First-principles data

PBEsol+DMFT gives cubic perovskite BaNbO3 in Pm-3m an electronic heat capacity coefficient γ of 4.385 mJ/(mol K²).
PBEsol+DMFT predicts that orthorhombic ScCoPtAg in Pmmm has an electronic heat capacity coefficient γ of 39.184 mJ/(mol K²).
PBEsol+DMFT gives NbWSiC3 in P3m1 an electronic heat capacity coefficient γ of 6.324 mJ/(mol K²).
PBEsol+DMFT gives trigonal Co2Ni2Cu in P-3m1 an electronic heat capacity coefficient γ of 56.25 mJ/(mol K²).
PBEsol+DMFT gives a (110) film of OsAl (about 11 Å thick, with Ru for the outermost Os) an electronic heat capacity coefficient γ of 4.538 mJ/(mol K²).
PBEsol+DMFT predicts that Fe4CoPd3B4 in Amm2 (on the lattice of Fe4CoNi3B4) has an electronic heat capacity coefficient γ of 137.5 mJ/(mol K²).
PBEsol+DMFT gives Zr2CrFe3 in R-3m (remark: not the ground state) an electronic heat capacity coefficient γ of 66.72 mJ/(mol K²).
PBEsol+DMFT gives BaHfRuAs2 in I-4m2 an electronic heat capacity coefficient γ of 7.730 mJ/(mol K²).
PBEsol+DMFT predicts that tetragonal BaFe2C2 in I4/mmm has an electronic heat capacity coefficient γ of 8.815 mJ/(mol K²).
PBEsol+DMFT gives V12AlGaN2 in R-3 an electronic heat capacity coefficient γ of 47.39 mJ/(mol K²).
PBEsol+DMFT gives quaternary Heusler CrFeCoGa in F-43m an electronic heat capacity coefficient γ of 80.08 mJ/(mol K²).
PBEsol+DMFT predicts that rocksalt vanadium nitride (VN) (at 8 GPa) has an electronic heat capacity coefficient γ of 5.610 mJ/(mol K²). Experiment gives VN (B1, Fm-3m) at ambient pressure a Sommerfeld coefficient of 8.6 mJ/(mol K²) (low-temperature specific heat).